Calculated properties

MS2 run on Zr4FeNiBi2 [Pm, monoclinic] finished: computed E_g = 0.00 eV
DFT-HSE06 run on Pd3GeO8 [R-3m, rhombohedral] finished: computed E_g = 3.00 eV
r2SCAN+rVV10 with HSE06 band edges run on orthorhombic NiGe(001)/hexagonal BN(0001) stack (remark: this method failed a lab check: a barrier's change between two metals on one substrate) finished: Φ_Bn = 2.83 eV, Φ_Bp = 2.69 eV
DFT-r2SCAN run on Y4Co3Cu [Pmm2, orthorhombic] finished: net magnetic moment μ = 0.00 μB per atom
r2SCAN+U+rVV10 run on MnF3·3H2O [P21/c, monoclinic] finished: computed min. direct gap = 1.65 eV
rSCAN run on Kr [Fm-3m], at 2 GPa (remark: doubtful) finished: harmonic average of the effective mass of holes over crystal directions = 1.465 m_0
PBEsol + spin-orbit coupling run on Sc5Sb4Te [I4/m] finished: plasma energy ħω_p along a = 3.3 eV, ħω_p,c = 3.4 eV
DFT-r2SCAN run on Zr7Te [Fm-3m, cubic] finished: electronic DOS at the Fermi energy = 0.98 per eV per atom
r2SCAN+rVV10 shifted to the HSE06 gap run on YAuGeTe3 [P21/m, monoclinic] finished: static refractive index n(0) = 3.84, ε_∞ = 14.8, real part of the complex refractive index at 589 nm = 4.87, long-wavelength birefringence = 0.687, birefringence at a wavelength of 589 nm = 1.083, optical absorption edge at 1 μm⁻¹ (direct transitions only) = 1.07 eV
DFT-PBEsol run on InAl3P4 [P3m1, trigonal], shear strain of +6.75% between the [0001] and [1-100] directions finished: lowest optical phonon frequency at Γ (imaginary shown as negative) = 54.64 cm^-1, relative permittivity ε_r (electronic contribution, averaged over directions) = 8.969, zero-frequency electronic refractive index (directional average) = 2.995
DFT-r2SCAN run on Y3P2Se [P-3m1] finished: T_lum (film thickness 10 nm) = 65 %, bandwidth of hyperbolic dispersion = 0.15 eV, average interband ε₂ between 800 and 2500 nm = 9.3
DFT-HSE06 run on ZrGeSeS3 [Cmc21, orthorhombic] finished: computed E_g = 1.24 eV